Computed values

Formula & Symmetry & Functional & Remark & Result \\
\hline
molybdenum vanadium telluride MoVTe4 & P-3m1 & r²SCAN+rVV10 & doubtful: the gap is so narrow that the bands may be crossed or inverted & calculated bandgap 0.11 eV \\
MgNb2O4 & Pbcm & r2SCAN & has imaginary modes & highest infrared-active longitudinal optical mode frequency 725 cm⁻¹ \\